Simulation summary

We ran DFT-r2SCAN on Mg2FePd9 (space group P4/mmm) and found that its volume of the unit cell (12 atoms) is 179.0 Å³.

When gallium(II) selenide (space group C2/m) is calculated with vdW-DF2, the volume of the unit cell (Z = 12) is 675.9 Å³ and the volume per atom is 28.16 Å³.

When LaW2N3 (space group P4/mmm) is calculated with DFT-r2SCAN, the volume of the unit cell is 245.5 Å³ and the number of formula units Z is 3.

We ran PET-MAD-S 1.6+D3(BJ) (machine-learned potential) on AuRbCsCl (space group F-43m) and found that its volume of the unit cell is 550.2 Å³ and its number of atoms in the cell is 16.

When In3ZnSr2 (space group Cm) is calculated with DFT-r2SCAN, the volume of the unit cell is 337.6 Å³, the number of atoms in the cell is 12 and the volume per atom is 28.13 Å³.

We ran OFR2 on Hf3SrBa2O9 (space group P-3m1) and found that its volume of the unit cell is 211.4 Å³ and its number of atoms in the cell is 15.

We ran DFT-r2SCAN on Al2ScYO6 (space group R-3) and found that its volume of the unit cell (hexagonal axes, Z = 3) is 351.7 Å³.

We ran DFT-r2SCAN on Au6Mg2Sc (space group C2/c) and found that its volume of the unit cell is 644.0 Å³ and its number of formula units Z is 4.

We ran mBEEF on eta-Ti3N2 and found that its volume of the unit cell (hexagonal axes, Z = 3) is 165.8 Å³.

When ReWSSe3 (space group P3m1) is calculated with PBE+D3(BJ), the volume of the unit cell is 113.9 Å³ and the number of formula units Z is 1.

When CaAu10In (space group Pmmm) is calculated with DFT-r2SCAN, the volume of the unit cell (Z = 1) is 247.7 Å³.

When InSe (space group I4/mcm) is calculated with DFT-PBEsol, the volume of the unit cell is 423.3 Å³ and the number of formula units Z is 8.

We ran EAM (force field) on Pb2Mg (space group Pnma) and found that its volume of the unit cell is 326.2 Å³, its number of formula units Z is 4 and its volume per atom is 27.18 Å³.

We ran PET-OMat-S (machine-learned potential) on L12 Ni3Mn (space group Pm-3m) and found that its volume of the unit cell (Z = 1) is 44.99 Å³ and its volume per atom is 11.25 Å³.

We ran SevenNet-0 (machine-learned potential) on Ga5P2As2Sb (space group R3m) and found that its volume of the unit cell (hexagonal axes) is 706.0 Å³ and its number of atoms in the cell is 30.

We ran SOGGA on Cd2Mg2TeS3 (space group Cm) and found that its volume of the unit cell is 411.2 Å³ and its number of atoms in the cell is 16.